Simulation summary

## SrCaCu2 [Amm2]
r2SCAN results
elastic tensor component C11: 63.8 GPa
elastic tensor component C12: 24.5 GPa
elastic tensor component C13: 23.5 GPa
elastic tensor component C22: 53.0 GPa
elastic tensor component C23: 24.9 GPa
elastic tensor component C33: 37.1 GPa

## monoclinic RbTaO3
r2SCAN results
elastic tensor component C46: 8.4 GPa

## Ca2Ru2O7 [Ima2]
r2SCAN results
elastic tensor component C11: 259 GPa
elastic tensor component C12: 103 GPa
elastic tensor component C13: 120 GPa
elastic tensor component C22: 230 GPa
elastic tensor component C23: 86.5 GPa
elastic tensor component C33: 336 GPa

## C12H24CdN10O10 [P-1]
r2SCAN+rVV10 results
elastic tensor component C11: 23.1 GPa
elastic tensor component C12: 16.9 GPa
elastic tensor component C13: 13.3 GPa
elastic tensor component C22: 28.6 GPa
elastic tensor component C23: 19.4 GPa
elastic tensor component C33: 71.6 GPa

## InTaO4 [Cmmm]
r2SCAN results
elastic tensor component C44: 61.2 GPa
elastic tensor component C55: 119 GPa
elastic tensor component C66: 29.7 GPa

## GdVO4 [I41/a]
r2SCAN results
elastic tensor component C16: 25.6 GPa

## Mg5Au4Al4 [I4/m]
r2SCAN results
elastic tensor component C16: -6.5 GPa

## Y3PtGe3 [C2/m]
r2SCAN results
elastic tensor component C46: 8.1 GPa

## BaSrAuSb [F-43m]
r2SCAN+rVV10 and r2SCAN results
elastic tensor component C11: 79.0 GPa
elastic tensor component C12: 19.9 GPa
elastic tensor component C44: 16.1 GPa

## BaPb [Cmcm]
r2SCAN results
elastic tensor component C11: 53.6 GPa
elastic tensor component C12: 16.8 GPa
elastic tensor component C13: 18.0 GPa
elastic tensor component C22: 45.4 GPa
elastic tensor component C23: 14.3 GPa
elastic tensor component C33: 48.1 GPa

## Hf2Ti3In2 [C2/m]
r2SCAN results
elastic tensor component C11: 149 GPa
elastic tensor component C12: 93.5 GPa
elastic tensor component C13: 63.5 GPa
elastic tensor component C22: 124 GPa
elastic tensor component C23: 81.4 GPa
elastic tensor component C33: 165 GPa

## Mg8Ir2Pd [Immm]
r2SCAN results
elastic tensor component C44: 49.6 GPa
elastic tensor component C55: 38.9 GPa
elastic tensor component C66: 52.6 GPa

## BaSi2O5 [Pnma]
r2SCAN results
elastic tensor component C44: 19.5 GPa
elastic tensor component C55: 26.8 GPa
elastic tensor component C66: 0.9 GPa

## tetracalcium phosphate (Ca4O(PO4)2)
r2SCAN results
elastic tensor component C44: 37.7 GPa
elastic tensor component C55: 42.8 GPa
elastic tensor component C66: 42.3 GPa
elastic tensor component C15: 1.0 GPa
elastic tensor component C25: 1.8 GPa
elastic tensor component C35: 3.7 GPa

## C18H20O8P2Pb [C2]
r2SCAN+rVV10 results
elastic tensor component C11: 39.5 GPa
elastic tensor component C12: 5.4 GPa
elastic tensor component C13: 10.7 GPa
elastic tensor component C22: 86.1 GPa
elastic tensor component C23: 11.4 GPa
elastic tensor component C33: 26.5 GPa

## BaMg3Ag [P21/m]
r2SCAN results
elastic tensor component C11: 52.6 GPa
elastic tensor component C12: 18.8 GPa
elastic tensor component C13: 22.0 GPa
elastic tensor component C22: 40.5 GPa
elastic tensor component C23: 23.4 GPa
elastic tensor component C33: 59.4 GPa

## CaLa2Pt4Ge3 [P-4m2]
r2SCAN results
elastic tensor component C11: 142 GPa
elastic tensor component C12: 73.9 GPa
elastic tensor component C13: 97.2 GPa
elastic tensor component C33: 130 GPa
elastic tensor component C66: 21.9 GPa

## CaLa2Te4 [P2/m]
r2SCAN+rVV10 results
elastic tensor component C11: 55.9 GPa
elastic tensor component C12: 16.2 GPa
elastic tensor component C13: 24.2 GPa
elastic tensor component C22: 65.3 GPa
elastic tensor component C23: 22.2 GPa
elastic tensor component C33: 55.1 GPa

## Sm2RuGe2 [C2/m]
r2SCAN results
elastic tensor component C44: 55.2 GPa
elastic tensor component C55: 37.4 GPa
elastic tensor component C66: 64.0 GPa
elastic tensor component C15: -9.5 GPa
elastic tensor component C25: -1.7 GPa
elastic tensor component C35: 7.5 GPa

## TaW3 [Cmcm]
r2SCAN results
elastic tensor component C11: 498 GPa
elastic tensor component C12: 189 GPa
elastic tensor component C13: 192 GPa
elastic tensor component C22: 460 GPa
elastic tensor component C23: 226 GPa
elastic tensor component C33: 455 GPa

## Pd8Au2Te [C2/m]
r2SCAN results
elastic tensor component C11: 247 GPa
elastic tensor component C12: 140 GPa
elastic tensor component C13: 118 GPa
elastic tensor component C22: 192 GPa
elastic tensor component C23: 151 GPa
elastic tensor component C33: 237 GPa

## YSbF8 [P21/m]
r2SCAN results
elastic tensor component C11: 55.8 GPa
elastic tensor component C12: 28.9 GPa
elastic tensor component C13: 29.4 GPa
elastic tensor component C22: 99.6 GPa
elastic tensor component C23: 35.6 GPa
elastic tensor component C33: 87.4 GPa

## Ag3BiTe3 [R-3]
r2SCAN+rVV10 results
elastic tensor component C15: 3.6 GPa

## polar orthorhombic ZrO2
r2SCAN results
elastic tensor component C11: 357 GPa
elastic tensor component C12: 137 GPa
elastic tensor component C13: 104 GPa
elastic tensor component C22: 389 GPa
elastic tensor component C23: 127 GPa
elastic tensor component C33: 381 GPa